monoclinic CuHgO(SO4) (C2/c, no. 15) / r²SCAN / total magnetic moment per formula unit: 0.00 μB
tetragonal Sr7LaTi2V6O24 (P4mm, no. 99) / r²SCAN (remark: the magnetic order is undecided) / magnetic moment per formula unit: 0.00 μB
rhombohedral Au2Ti2Ta2N3 (R-3m, no. 166) / r²SCAN / total spin moment: 0.00 μB per formula unit
RuCo11 (Pmm2) / r²SCAN (remark: another spin order may be lower) / net moment per formula unit: 19.95 μB
monoclinic BaRu2O8 (C2/m, no. 12) / r²SCAN / total magnetic moment: 2.00 μB/formula unit
monoclinic VPtS4 (P2/m, no. 10) / PBE+D3(BJ) (remark: another spin order may be lower) / total spin moment: 1.09 μB/formula unit
AgAsS2 (P21/c) / PBE / total spin moment: 0.00 μB/formula unit
pseudobrookite CoTi2O5 / r2SCAN+U / magnetic moment: 0.00 μB/formula unit
cubic Ru2MnAl (Fm-3m, no. 225) / r²SCAN / total magnetic moment per formula unit: 0.00 μB
chalcopyrite MgGeAs2 / r2SCANh / magnetic moment per formula unit: 0.00 μB
Na2CoGeO4 (Pmn21) / r2SCAN+U (remark: the magnetic order is undecided) / total magnetic moment: 3.00 μB/formula unit
YNiGe2 (Cmcm) / r²SCAN / magnetic moment per formula unit: 0.00 μB
triclinic DyB3O6 (P1, no. 1) / r2SCAN+rVV10 (remark: 4f moments left out) / magnetic moment: 0.00 μB per formula unit
In2TeSe4 (C2/m) / r2SCAN+rVV10 / magnetic moment: 0.00 μB/formula unit
monoclinic Bi2CoMnO6 (C2/c, no. 15) / r2SCAN+U / total spin moment per formula unit: 6.0 μB
Sr2CaPN (Ima2) / r²SCAN / total magnetic moment: 0.00 μB per formula unit
monoclinic LaYCo4Cu4As4 (Pm, no. 6) / r²SCAN (remark: another spin order may be lower) / magnetic moment: 5.43 μB per formula unit
CdI2-type VCl2 (P-3m1) / HSE06 / magnetic moment per formula unit: 0.00 μB
SrMnO3 (C2221) / r2SCAN+U / total magnetic moment per formula unit: 0.00 μB
TiVCo2Sb2 (P-4m2) / PBEsol (remark: another spin order may be lower) / magnetic moment: 0.99 μB/formula unit
Ba3Sb2O (Cmcm) / r2SCAN+rVV10 / total spin moment: 0.00 μB/formula unit
cubic Mn3IrSn (P213, no. 198) / r²SCAN / net moment: 0.00 μB/formula unit
orthorhombic Tl2CuVSe4 (C2221, no. 20) / r2SCAN+rVV10 / total magnetic moment per formula unit: 0.00 μB
Na2BaIrO4 (I-4m2) / HSE06 / magnetic moment: 0.00 μB per formula unit
ScAlSn (Cmcm) / r²SCAN / magnetic moment: 0.00 μB per formula unit
fergusonite YNbO4 (C2/c, no. 15) / HSE06 / total magnetic moment per formula unit: 0.00 μB
tetragonal MgMn2Pt9 (P4/mmm, no. 123) / r²SCAN / net magnetic moment: 0.00 μB/formula unit
tetragonal K2O (P42/mnm, no. 136) / r²SCAN / M_tot per f.u.: 0.00 μB
trigonal VMo3S7Se (P3m1, no. 156) / LDA (remark: another spin order may be lower) / net moment: 0.56 μB/formula unit
orthorhombic Ca3MgSe4 (Cmmm, no. 65) / r2SCAN+rVV10 / net magnetic moment: 0.00 μB per formula unit
tetragonal KNi2As2 (I4/mmm, no. 139) / r²SCAN / total spin moment: 0.00 μB per formula unit
monoclinic Pt4Ag7 (Cm, no. 8) / r²SCAN / magnetic moment: 0.00 μB/formula unit